hR3-calcium disilicide | LDA | unit cell volume (hexagonal axes, Z = 3) 190.9 Å³ | volume per atom 21.21 Å³
TiWNi2Zn2 [P-3m1] | HSEsol+SOC | unit cell volume 76.07 Å³ | number of formula units Z 1 | volume per atom 12.68 Å³
vacancy-ordered double perovskite dicesium tin hexaiodide | PBE | unit cell volume 1748 Å³ | number of atoms in the cell 36
HgCdTe2 [I-42d] | r²SCAN+rVV10 | unit cell volume 554.6 Å³ | number of formula units Z 4 | volume per atom 34.66 Å³
PbReO4Cl [Pmn21] | r²SCAN+rVV10 | unit cell volume (Z = 2) 232.7 Å³ | volume per atom 16.62 Å³
Tl2ZnGeS4 [I-42m] | r²SCAN+SOC | unit cell volume (Z = 2) 382.9 Å³
Zn4S3Te [P-4m2] | PET-OMat-S (machine-learned potential) | unit cell volume 178.9 Å³ | number of formula units Z 1 | volume per atom 22.36 Å³
common salt [P4_2/mnm] | AM05 | unit cell volume 257.2 Å³ | number of atoms in the cell 8